Computed values

ScIrFeB2 in I-4m2 | r2SCAN+rVV10 | unit-cell volume (10 atoms): 113.9 Å³ | volume per atom: 11.39 Å³